[r²SCAN] Nb2ZrMgO8 [P2], temperature: 300: phonon thermal conductivity κph in the direction where it is highest, from the Boltzmann equation with r2SCAN at 300 K = 5.86 W/m·K, average LTC at 300 K excluding isotope scattering, from r2SCAN Boltzmann transport calculations = 4.39 W/m·K, four-phonon scattering fraction for heat-carrying modes at 300 K from the Boltzmann transport equation with r2SCAN = 5.1 %, phonon MFP at 50% of cumulative κL at 300 K from the Boltzmann transport equation with r2SCAN = 23.7 nm, r2SCAN phonon thermal conductivity in the a direction at 300 K from Boltzmann transport theory = 4.46 W/m·K, b-axis κl at T = 300 K obtained by solving the BTE with the r²SCAN functional = 2.85 W/m·K
[r²SCAN] B7O3N5 [R3m], temperature: 300, grain: 20: phonon thermal conductivity κph in the direction where it is highest, from the Boltzmann equation with r2SCAN at 300 K = 142.86 W/m·K, average LTC at 300 K excluding isotope scattering, from r2SCAN Boltzmann transport calculations = 146.44 W/m·K, four-phonon scattering fraction for heat-carrying modes at 300 K from the Boltzmann transport equation with r2SCAN = 2.4 %, phonon MFP at 50% of cumulative κL at 300 K from the Boltzmann transport equation with r2SCAN = 150.8 nm, r2SCAN phonon thermal conductivity in the a direction at 300 K from Boltzmann transport theory = 142.86 W/m·K, b-axis κl at T = 300 K obtained by solving the BTE with the r²SCAN functional = 142.86 W/m·K
[r²SCAN] Tl2LuSc5Te10 [C2/m]: phonon thermal conductivity κph in the direction where it is highest, from the Boltzmann equation with r2SCAN at 300 K = 0.63 W/m·K
[r²SCAN] Nd2BeO4 [P21/c], temperature: 300: phonon thermal conductivity κph in the direction where it is highest, from the Boltzmann equation with r2SCAN at 300 K = 4.22 W/m·K, average LTC at 300 K excluding isotope scattering, from r2SCAN Boltzmann transport calculations = 3.58 W/m·K, four-phonon scattering fraction for heat-carrying modes at 300 K from the Boltzmann transport equation with r2SCAN = 5.3 %, phonon MFP at 50% of cumulative κL at 300 K from the Boltzmann transport equation with r2SCAN = 36.2 nm, r2SCAN phonon thermal conductivity in the a direction at 300 K from Boltzmann transport theory = 3.11 W/m·K, b-axis κl at T = 300 K obtained by solving the BTE with the r²SCAN functional = 4.22 W/m·K
[r2SCAN+rVV10] ordered Hf0.5Ti0.5S3 [Pm], temperature: 300: phonon thermal conductivity κph in the direction where it is highest, from the Boltzmann equation with r2SCAN at 300 K = 13.81 W/m·K, average LTC at 300 K excluding isotope scattering, from r2SCAN Boltzmann transport calculations = 7.64 W/m·K, four-phonon scattering fraction for heat-carrying modes at 300 K from the Boltzmann transport equation with r2SCAN = 10.4 %, phonon MFP at 50% of cumulative κL at 300 K from the Boltzmann transport equation with r2SCAN = 43.5 nm, r2SCAN phonon thermal conductivity in the a direction at 300 K from Boltzmann transport theory = 7.66 W/m·K, b-axis κl at T = 300 K obtained by solving the BTE with the r²SCAN functional = 13.81 W/m·K
[r²SCAN] cuprite Cu2O: phonon thermal conductivity κph in the direction where it is highest, from the Boltzmann equation with r2SCAN at 300 K = 3.86 W/m·K
[r²SCAN] monoclinic Ga2S3: phonon thermal conductivity κph in the direction where it is highest, from the Boltzmann equation with r2SCAN at 300 K = 10.66 W/m·K
[r²SCAN] ordered CdSe0.5S0.5 [P3m1]: phonon thermal conductivity κph in the direction where it is highest, from the Boltzmann equation with r2SCAN at 300 K = 8.22 W/m·K
[r2SCAN+rVV10] SnBaRb2Te4 [P2_12_12], temperature: 300: phonon thermal conductivity κph in the direction where it is highest, from the Boltzmann equation with r2SCAN at 300 K = 0.62 W/m·K, average LTC at 300 K excluding isotope scattering, from r2SCAN Boltzmann transport calculations = 0.49 W/m·K, four-phonon scattering fraction for heat-carrying modes at 300 K from the Boltzmann transport equation with r2SCAN = 12.3 %, phonon MFP at 50% of cumulative κL at 300 K from the Boltzmann transport equation with r2SCAN = 8.2 nm, r2SCAN phonon thermal conductivity in the a direction at 300 K from Boltzmann transport theory = 0.62 W/m·K, b-axis κl at T = 300 K obtained by solving the BTE with the r²SCAN functional = 0.52 W/m·K
[r2SCAN+rVV10] Ga2CdGeAs4 [I-42m]: phonon thermal conductivity κph in the direction where it is highest, from the Boltzmann equation with r2SCAN at 300 K = 12.63 W/m·K
[r²SCAN] Sr6YScB6O18 [R-3]: phonon thermal conductivity κph in the direction where it is highest, from the Boltzmann equation with r2SCAN at 300 K = 1.77 W/m·K
[r²SCAN] NbLiO2 [P6_3/mmc], temperature: 300: phonon thermal conductivity κph in the direction where it is highest, from the Boltzmann equation with r2SCAN at 300 K = 27.20 W/m·K, average LTC at 300 K excluding isotope scattering, from r2SCAN Boltzmann transport calculations = 20.15 W/m·K, four-phonon scattering fraction for heat-carrying modes at 300 K from the Boltzmann transport equation with r2SCAN = 17.0 %, phonon MFP at 50% of cumulative κL at 300 K from the Boltzmann transport equation with r2SCAN = 22.2 nm, r2SCAN phonon thermal conductivity in the a direction at 300 K from Boltzmann transport theory = 27.20 W/m·K, b-axis κl at T = 300 K obtained by solving the BTE with the r²SCAN functional = 27.20 W/m·K
[r²SCAN] InSc3S6 [R3]: phonon thermal conductivity κph in the direction where it is highest, from the Boltzmann equation with r2SCAN at 300 K = 3.12 W/m·K, κL/κL,bulk for a grain size of 50 nm (r2SCAN, 300 K) = 56.1 %
[r²SCAN] chalcopyrite MgSiAs2: phonon thermal conductivity κph in the direction where it is highest, from the Boltzmann equation with r2SCAN at 300 K = 21.35 W/m·K, r2SCAN gain in phonon thermal conductivity at 300 K with all elements monoisotopic = 1.1 %
[r²SCAN] ZnBaAsF [P4/nmm]: phonon thermal conductivity κph in the direction where it is highest, from the Boltzmann equation with r2SCAN at 300 K = 4.61 W/m·K
[r²SCAN] In2Zn5Te8 [I-4m2]: phonon thermal conductivity κph in the direction where it is highest, from the Boltzmann equation with r2SCAN at 300 K = 4.23 W/m·K